Calculated properties

Crystal	Symmetry	System	Theory	ħω_p (Drude) [eV]
SnGaSr	P3m1	-	r2SCAN, from the optical spectrum	3.64
cubic perovskite NbSrO₃	Pm3̄m	-	r2SCAN, from the optical spectrum	4.81
SrCaHg2	Fm-3m	wavelength: 633, thickness: 10	PBEsol, from the optical spectrum	5.41
ordered Na₀.₅Li₂.₅Sn₂	R3m	-	r2SCAN, from the optical spectrum	2.75
PbSc₂C MAX phase	-	-	r2SCAN+rVV10, from the optical spectrum	4.62
RhTe₂	Fm3̄m	-	r2SCAN, from the optical spectrum	5.05
PtCa₄Ba₃	R3̄m	wavelength: 800, thickness: 10	PBEsol, from the optical spectrum	2.37
Ca2Pd	P-62m	wavelength: 633, thickness: 10	PBEsol, from the optical spectrum	2.57
NiCaSi	Pnma	-	r2SCAN+rVV10, from the optical spectrum	3.66
BaGe₅	P6/mmm	wavelength: 800, thickness: 10	PBEsol, from the optical spectrum	7.15